formula	symmetry	theory	bulk modulus [GPa]
GaO	P41212	r²SCAN	101
Sr₂Pt₂Al₃	C2/m, monoclinic	r²SCAN	75
K2BaCd2Se4	C2/m	PET-OMat-S (machine-learned potential)	17
KPdNb₇O₁₉	Pc, monoclinic	r²SCAN	144